When Ba2IrO3 (Immm) is calculated with DFT (r2SCAN), the DOS at the Fermi level is 0.27 per eV per atom.
We ran DFT (r2SCAN) on EuNaPd2Sn4 (Amm2) and found that its DOS at the Fermi level is 0.43 per eV per atom.